r²SCAN shifted to the HSE06 gap run on Cs2AgF3 in #15 finished: E_onset (direct absorption, α = 1/μm) = 5.10 eV, calculated onset energy in excess of the band gap E_g = 0.74 eV, E_onset (direct absorption, α = 10/μm) = 6.53 eV, α_dir(589 nm) = 0.00 per μm, ideal solar cell efficiency for a 0.5 μm thick absorber with direct absorption only = 0.0 %
r²SCAN+U run on orthorhombic BiCrO3 finished: shear modulus = 88 GPa, modulus of elasticity = 228 GPa
r²SCAN+rVV10 run on NaOH·4H2O in #5 finished: mean Bader effective charge Q_B of Na = 0.89 e, mean Bader effective charge Q_B of O = -1.30 e, mean Bader effective charge Q_B of H = 0.62 e
r²SCAN+rVV10 with HSE06 band edges run on SrHg (100) on a ZnGa2Te4 (100) substrate (remark: this method failed a lab check: a barrier's change between two metals on one substrate) finished: Schottky barrier to the conduction band = 0.71 eV, Schottky barrier to the valence band = 0.83 eV
r2SCAN run on NaMoSi2O6 in P-1, (10-1) surface finished: specific surface energy = 1.2 J m-2
LDA run on PbGeBr4 in #5 (remark: doubtful) finished: ΔH_f = -1.0 eV/atom
r2SCAN run on Pu4YCo3 in I4/mcm (remark: doubtful) finished: V/N = 21 Å³ per atom
r²SCAN+rVV10 run on C12H12N6O4 in #2 finished: bulk-to-shear modulus ratio = 2.40, longitudinal sound velocity = 3.79 km/s, transverse elastic wave velocity v_t = 1.96 km/s, average sound speed v_avg = 2.19 km/s, T_D = 307 K, minimum phonon thermal conductivity = 0.95 W/mK
r2SCAN run on La3YV4O16 in #21 (remark: signs depend on the cell's orientation) finished: piezoelectric constant e14 = -0.06 C/m2, piezoelectric constant e25 = 0.04 C/m2, piezoelectric constant e36 = 0.04 C/m2
r²SCAN+U run on Ca3CoIrO6 in C2/c finished: elastic modulus c46 = 6.4 GPa
r²SCAN+rVV10 run on BaS2 in #15, at 300 K finished: ω at 50% κ_ph accumulation = 42 cm-1, ω at 90% κ_ph accumulation = 99 cm-1
r²SCAN+rVV10 run on amorphous Si94Sr6 oxynitride with 67% N (remark: a learned potential made the glass) finished: amorphous limit of thermal conductivity (Cahill–Pohl) at 300 K = 1.4 W/mK, high-temperature minimum thermal conductivity (Cahill model) = 1.9 W/mK, v_L = 8.21 km/s, shear wave speed = 4.76 km/s
CHGNet 0.3.0 (machine-learned potential) run on NiFe3O6 in #65 (remark: not the ground state; without LO-TO splitting) finished: highest Γ-point phonon frequency = 725 cm-1
r²SCAN+rVV10 with HSE06 band edges run on MgF2 (101)/FeF2 (101) stack finished: E_v(film) - E_v(substrate) = -4.62 eV, E_c(film) - E_c(substrate) = 1.30 eV
r2SCAN run on TiIr3Al2 in #123 finished: reflectivity for light of wavelength 450 nm = 46 %, reflectivity for light of wavelength 550 nm = 48 %, reflectivity for light of wavelength 633 nm = 52 %, reflectivity for light of wavelength 650 nm = 53 %
LDA run on NiRu3Al4 in #123 finished: calculated energy band gap = 0.0 eV